Calculated properties

Calculations on LiErSeS in No. 160 with HSE06 (remark: 4f levels left out) yield a calculated electronic band gap of 2.6 eV.